{"formula": "mitrofanovite Pt3Te4", "case": "temp. 600 K", "xc": "r²SCAN+rVV10", "median group velocity of heat-carrying phonons along the direction of lowest thermal conductivity [km/s]": 0.86, "median relaxation time of heat-carrying phonons along the lowest-κ direction [ps]": 36}
{"formula": "CsCrV2O7", "sg": "P2/c", "case": "at 300 K", "xc": "r²SCAN+U", "median group velocity of heat-carrying phonons along the direction of lowest thermal conductivity [km/s]": 1.5, "median relaxation time of heat-carrying phonons along the lowest-κ direction [ps]": 22}